Formula	Symmetry	Theory	Remark	Net magnetic moment [μB/formula unit]
Ag5(BF4)2F4	P-1	r²SCAN	the magnetic order is undecided	1.00